Computed values

formula; symmetry; method; result
CaS(100) grown on AlAs(100); -; r2SCAN+rVV10 with HSE06 band edges; "barrier height for holes going from CaS to AlAs -1.68 eV; barrier height for electrons going from AlAs to CaS -0.262 eV"
La2 Ni1 O6 Sn1; P2_1/c, no. 14; r2SCAN+U; "La phonon band center 131 cm-1; Ni phonon band center 215 cm-1; Sn phonon band center 221 cm-1; O phonon band center 391 cm-1"
Au1 O2 Y1; R-3m, no. 166; PBEsol; "computed largest gap near E_F 2.526 eV; computed HOMO-LUMO energy gap ΔE_HL 2.526 eV"
Sc2Co; I4/mcm; r2SCAN; average cobalt spin moment with its induced spin polarisation included 1.57 Bohr magnetons